Calculated properties

Compound; Symmetry; System; Theory; Remark; Result
amorphous Te58Ge33As9; -; -; r2SCAN+rVV10; a learned potential made the glass; density 5.40 g/cm³
InGaP (In fraction 0.892); F-43m, cubic; statistically disordered mixed crystal; HSE06; -; theoretical band gap 1.52 eV
Y2PaRh2; C2/c, monoclinic; -; PBEsol; -; "density 8.90 g/cm³; states at Fermi level 0.96 per eV per atom"
Ni14PtZn; Amm2, orthorhombic; -; r2SCAN + spin-orbit coupling; -; "magnetic anisotropy constant 0.25 MJ/m³; magnetic anisotropy energy 0.020 meV per magnetic atom; magnetic anisotropy field 0.93 T; magnetic hardness parameter 0.83; bound on the energy product 90 kJ/m³; spin magnetisation 0.67 T"
C32H22F10N2O6; P-1; -; r2SCAN+rVV10; -; "electron mass (at 27° from [110]) 13 m_e; electron mass (at 6° from [10−1]) 33 m_e"
MgZnSe2; I-42d; Se on Zn's site; r2SCAN+rVV10 with HSE06 band edges; further charges may be stable; "transition level above valence band (+2/+1) 0.33 eV; transition level below conduction band (+2/+1) 2.73 eV; transition level above valence band (+1/0) 0.77 eV; transition level below conduction band (+1/0) 2.29 eV; transition level above valence band (0/-2) 2.04 eV; transition level below conduction band (0/-2) 1.02 eV"
NiSe2; I41/amd; (001) surface, 9.7 Å film; r2SCAN; -; surface energy 0.43 J/m²
Ca2LaIr; Cmcm, orthorhombic; -; r2SCAN+rVV10; metallic, and in good metals electrons carry most of the heat; "bulk over shear modulus 1.77; longitudinal sound speed 3.16 km/s; transverse sound speed 1.79 km/s; mean sound speed 1.99 km/s; Debye temperature 189 K; minimum lattice thermal conductivity 0.38 W/(m K)"
SnSi4CGe4; P1; -; HSE06; -; theoretical band gap 0.84 eV
ScRu2Al; P4/mmm, tetragonal; -; r2SCAN; metallic, and in good metals electrons carry most of the heat; "bulk over shear modulus 2.30; longitudinal sound speed 6.10 km/s; transverse sound speed 3.20 km/s; mean sound speed 3.58 km/s; Debye temperature 435 K; minimum lattice thermal conductivity 1.2 W/(m K)"
P4/nmm PrSF(001) on P4/nmm LaOF(001); -; -; r2SCAN+rVV10; -; "work of separation 1.69 J/m²; shortest distance across 2.32 Å; interface dipole 0.39 eV"
AgCu2O4; C2/c, monoclinic; zinc substitutional on copper (ZnCu), 1 out of 8; PBEsol; -; substitution energy -0.66 eV
wurtzite GaSb; P63mc; Te on Sb's site; HSE06; -; "transition level above valence band (+1/0) 0.74 eV; transition level below conduction band (+1/0) 0.00 eV"
Ag5Al3; C2/m, monoclinic; -; r2SCAN; -; resistivity at 300 K 7.5 μΩ cm
Ti2Pd2In; P4/mbm, tetragonal; -; PBEsol; -; "density 8.49 g/cm³; states at Fermi level 1.04 per eV per atom"
Sn12PoS23; P1, triclinic; -; HSE06+D3; -; "theoretical least direct gap 1.02 eV; theoretical band gap with spin-orbit coupling 0.95 eV; density 4.91 g/cm³; energy above competing phases 85 meV/atom"
MgNbPt2; P4/mmm, tetragonal; -; HSE06; -; "shear modulus (Hill average) 99.65 GPa; Young's modulus (Hill average) 251.4 GPa; elastic constant C11 357.6 GPa; elastic constant C12 63.36 GPa; elastic constant C13 125.3 GPa; elastic constant C33 245.0 GPa"
Li2Mg3Pt2Ga; P-4m2, tetragonal; -; r2SCAN; -; "reflectance (450 nm) 51 %; reflectance (550 nm) 76 %; reflectance (633 nm) 82 %; reflectance (650 nm) 83 %"
BaHg; Pm-3m, cubic; -; r2SCAN with the coupling to phonons; -; Sommerfeld coefficient γ in r2SCAN 4.76 mJ/(mol K²)
amorphous Ge0.8Ti0.2O2 on Si; -; -; dielectric-dependent PBE0; "a learned potential made the glass; this method failed its lab check"; theoretical insulator gap 6.720 eV
Y3Fe6CoNi2; R-3m; -; r2SCAN; -; density 6.99 g/cm³
Mg2Zr4Ti; Cmmm, orthorhombic; -; r2SCAN; -; "field gradient Vzz (Mg) -0.88 ×10²¹ V/m²; field gradient's asymmetry (Mg) 0.92; quadrupole coupling size (Mg) 4.24 MHz; highest NQR line (Mg) 1.14 MHz; field gradient Vzz (Ti) 0.57 ×10²¹ V/m²; field gradient's asymmetry (Ti) 0.15"
KCoO2; P4/nmm, tetragonal; +2% biaxial strain parallel to (001); PBEsol; "not the ground state; doubtful: two programs disagree under PBEsol"; lowest optical phonon at the zone centre (negative if imaginary) 95.05 cm⁻¹
SrBiO2Br; Cmcm; O vacancy; r2SCAN with HSE06 band edges; further charges may be stable; "zero phonon line (electron capture at charge +2) 2.18 eV; relaxation energy (electron capture at charge +2) 1.14 eV; mean phonon energy (electron capture at charge +2) 28 meV; lower bound on the Huang Rhys factor (electron capture at charge +2) 41.2; classical barrier to nonradiative capture (electron capture at charge +2) 0.24 eV; emission peak if radiative (electron capture at charge +2) 1.04 eV"